Simulation summary

At the HLE17 level, Ca2MnBr6 (space group R-3) (remark: another spin order may be lower) shows a total magnetic moment of 5.00 μB/formula unit. According to r²SCAN, CuPN2 (space group I-42d) has a total magnetic moment of 0.00 μB/formula unit. According to r2SCAN+rVV10, beta-SnF2 (space group P212121) has a total magnetic moment of 0.00 μB/formula unit. At the PBE level, Eu2CrTaO6 (space group P21/c) shows a total magnetic moment of 11.0 μB/formula unit. At the r²SCAN level, MnCo4Fe4 (space group I4/mmm) (remark: doubtful: it relaxed to a cell whose proportions differ from the given one's by over 8%; another spin order may be lower) shows a total magnetic moment of 22.13 μB/formula unit. At the r2SCAN+rVV10 level, BiInTe2 (space group R-3m) shows a total magnetic moment of 0.00 μB/formula unit. According to r2SCAN+U, Cd2MnI6 (space group Pm) has a total magnetic moment of 0.00 μB/formula unit. At the r²SCAN level, Nb5Re3 (space group Im-3m) shows a total magnetic moment of 0.00 μB/formula unit. At the r²SCAN level, inverse spinel FeGa2O4 (space group Imma) shows a total magnetic moment of 0.00 μB/formula unit. At the r²SCAN level, Hf9Ti2Sn5O32 (space group P2) shows a total magnetic moment of 0.00 μB/formula unit. At the PBE+U level, RbK2CrF6 (space group Fm-3m) shows a total magnetic moment of 3.0 μB/formula unit. At the LDA level, TiFe3O6 (space group R3) shows a total magnetic moment of 4.01 μB/formula unit. According to r²SCAN, Ti4Co2Ga5 (space group P2/m) has a total magnetic moment of 0.00 μB/formula unit. At the r²SCAN level, Nb3Tc4Ga2 (space group I4/mmm) (remark: the magnetic order is undecided) shows a total magnetic moment of 1.10 μB/formula unit. According to r²SCAN, LiCu3Mn2F12 (space group Cmmm) (remark: another spin order may be lower) has a total magnetic moment of 5.99 μB/formula unit. According to r²SCAN, TaMnAl5Si (space group P4/mmm) has a total magnetic moment of 2.14 μB/formula unit.